Formula, Symmetry, Theory, "Electrical resistivity due to phonon scattering at 300 K in the direction of highest conductivity, calculated with r²SCAN [μΩ cm]", r2SCAN electrical resistivity anisotropy ratio (max/min), Ziman resistivity ρ_e-ph at T = 77 K (r²SCAN) [μΩ cm], Temperature coefficient of the phonon-limited resistivity at 300 K [% per K], Drude relaxation time at 300 K (r2SCAN) [fs], r2SCAN plasma frequency [eV]
CaRhH3, #221, r²SCAN, 1.93, 1, 0.14, 0.72, 66.2, 6.19